With r2SCAN meta-GGA, we obtain for PbSe (space group F-43m) a cell volume (8 atoms) of 321.1 Å³. Calculations on Al4Te2SeS (space group No. 156) with DFT-LDA yield a cell volume of 208.1 Å³ and a number of formula units Z of 1. With DFT (PBE), we obtain for Mn17Sr2C3 (space group No. 166) a cell volume (hexagonal axes) of 824.3 Å³, a number of atoms in the cell of 66 and a volume per atom of 12.49 Å³. With DFT (PBE), we obtain for Ag5NiSn2 (space group Pm) a cell volume of 148.0 Å³ and a number of atoms in the cell of 8.